Calculated properties

Zr-Cu-Pd-Al compound Zr₄CuPd₃Al₄ [No. 10] / r2SCAN (remark: doubtful: the cells may be in different spin or electronic states, so their differences needn't come from the stated change) / energy of mixing from ZrCuAl and ZrPdAl in the Imma structure: -9.293 meV/atom